Simulation summary

Task: estimate the r²SCAN+rVV10 result for C12H16AgBF4N4O2 (space group P-4).
Answer: average F Bader charge -0.87 e

Task: estimate the r²SCAN result for Ca2MgMoN4 (space group Pmn2_1).
Answer: average Ca Bader charge 1.48 e, average Mg Bader charge 1.70 e, average Mo Bader charge 2.20 e and average N Bader charge -1.72 e

Task: estimate the r²SCAN+rVV10 result for C18H12Br2N2Pd (space group P-1).
Answer: average N Bader charge -1.25 e, average H Bader charge 0.09 e, average Pd Bader charge 0.63 e, average C Bader charge 0.10 e and average Br Bader charge -0.46 e

Task: estimate the r²SCAN result for Na3RuO5 (space group P3_121).
Answer: average Na Bader charge 0.89 e, average Ru Bader charge 2.29 e and average O Bader charge -0.99 e

Q: What does r²SCAN give for Mg4Pt2Au (space group R-3m)?
A: The average Mg Bader charge is 1.58 e, the average Pt Bader charge is -2.51 e and the average Au Bader charge is -1.31 e.

Q: What does r²SCAN give for BaSrLa2Ir (space group P4/mmm)?
A: The average Ba Bader charge is 0.50 e, the average Sr Bader charge is 1.12 e, the average La Bader charge is 0.43 e and the average Ir Bader charge is -2.48 e.

Q: What does r²SCAN give for Ta4Nb3Pt (space group P4/mmm)?
A: The average Ta Bader charge is 0.31 e, the average Nb Bader charge is 0.17 e and the average Pt Bader charge is -1.74 e.

Task: estimate the r²SCAN result for La3Ru8P8 (space group P4/mmm).
Answer: average La Bader charge 1.66 e, average Ru Bader charge -0.14 e and average P Bader charge -0.48 e

Q: What does r²SCAN give for Ca2CuAl4Ge2 (space group I4/mmm)?
A: The average Ca Bader charge is 1.31 e, the average Cu Bader charge is -3.15 e, the average Al Bader charge is 1.31 e and the average Ge Bader charge is -2.37 e.

Task: estimate the r²SCAN result for Ni7GaGe2 (space group I4/mmm).
Answer: average Ni Bader charge -0.08 e, average Ga Bader charge 0.41 e and average Ge Bader charge 0.09 e

Task: estimate the r²SCAN result for FrRh(SO4)2 (space group P-1).
Answer: average Fr Bader charge 0.95 e, average Rh Bader charge 1.57 e, average S Bader charge 4.05 e and average O Bader charge -1.33 e

Task: estimate the r²SCAN result for La3Cu2In7 (space group Cmmm).
Answer: average La Bader charge 1.40 e, average Cu Bader charge -0.58 e and average In Bader charge -0.43 e

Q: What does r²SCAN give for NbMo2Ge6 (space group C222)?
A: The average Nb Bader charge is 0.95 e, the average Mo Bader charge is 0.41 e and the average Ge Bader charge is -0.30 e.

Task: estimate the r²SCAN+U result for Na6MnO4 (space group P63mc).
Answer: average Na Bader charge 0.83 e, average Mn Bader charge 1.27 e and average O Bader charge -1.57 e

Q: What does r²SCAN give for Sc5Co2Ag (space group I4/mcm)?
A: The average Sc Bader charge is 1.31 e, the average Co Bader charge is -2.26 e and the average Ag Bader charge is -1.98 e.

Q: What does r²SCAN give for SrNi5Sb2 (space group Immm)?
A: The average Sr Bader charge is 1.34 e, the average Ni Bader charge is -0.22 e and the average Sb Bader charge is -0.13 e.

Q: What does r²SCAN give for Y2ScAs2 (space group P4/mbm)?
A: The average Y Bader charge is 1.56 e, the average Sc Bader charge is 0.82 e and the average As Bader charge is -1.97 e.

Task: estimate the r²SCAN result for Ti3Co2In3 (space group P-62m).
Answer: average Ti Bader charge 1.25 e, average Co Bader charge -1.19 e and average In Bader charge -0.45 e

Q: What does r²SCAN give for Sc4Co3Au (space group P4/mmm)?
A: The average Sc Bader charge is 1.47 e, the average Co Bader charge is -1.47 e and the average Au Bader charge is -1.47 e.

Q: What does r²SCAN+rVV10 give for NaTlLaCl5 (space group C2/c)?
A: The average Na Bader charge is 0.88 e, the average Tl Bader charge is 0.78 e, the average La Bader charge is 2.13 e and the average Cl Bader charge is -0.76 e.

Task: estimate the r²SCAN result for Na3LiAg4Cl8 (space group R-3m).
Answer: average Na Bader charge 0.88 e, average Li Bader charge 0.93 e, average Ag Bader charge 0.62 e and average Cl Bader charge -0.75 e

Task: estimate the r²SCAN result for RbCdGaF6 (space group Imma).
Answer: average Rb Bader charge 0.93 e, average Cd Bader charge 1.52 e, average Ga Bader charge 2.21 e and average F Bader charge -0.78 e

Task: estimate the r²SCAN result for YSc5P6 (space group C2/m).
Answer: average Y Bader charge 1.82 e, average Sc Bader charge 1.72 e and average P Bader charge -1.74 e

Q: What does r²SCAN give for Mg3V2Al18 (space group Fd-3m)?
A: The average Mg Bader charge is 1.51 e, the average V Bader charge is -0.27 e and the average Al Bader charge is -0.22 e.

Q: What does r²SCAN give for Ho2Ni3B6 (space group Cmmm)?
A: The average Ho Bader charge is 1.73 e, the average Ni Bader charge is -0.13 e and the average B Bader charge is -0.51 e.

Q: What does r²SCAN+rVV10 give for CuAlSe2 (space group P4_2/m)?
A: The average Cu Bader charge is 0.33 e, the average Al Bader charge is 2.22 e and the average Se Bader charge is -1.28 e.

Task: estimate the r²SCAN result for Ca7MgZn2 (space group I4/mmm).
Answer: average Ca Bader charge 1.14 e, average Mg Bader charge -2.39 e and average Zn Bader charge -2.81 e

Q: What does r²SCAN give for Y3PdPt8 (space group R3m)?
A: The average Y Bader charge is 1.83 e, the average Pd Bader charge is -0.24 e and the average Pt Bader charge is -0.66 e.

Task: estimate the r²SCAN result for ZrCuZn11 (space group C2/m).
Answer: average Zr Bader charge 1.46 e, average Cu Bader charge -0.33 e and average Zn Bader charge -0.10 e

Task: estimate the r²SCAN result for Ti3NSe3 (space group P2_1/m).
Answer: average Ti Bader charge 1.60 e, average N Bader charge -1.92 e and average Se Bader charge -0.96 e

Q: What does r²SCAN give for Cs2H2SiP4O14 (space group P-1)?
A: The average Cs Bader charge is 0.93 e, the average H Bader charge is 0.69 e, the average Si Bader charge is 3.38 e, the average P Bader charge is 3.88 e and the average O Bader charge is -1.58 e.

Q: What does r²SCAN+rVV10 give for LaY2ScS6 (space group R3)?
A: The average La Bader charge is 1.95 e, the average Y Bader charge is 2.05 e, the average Sc Bader charge is 1.91 e and the average S Bader charge is -1.33 e.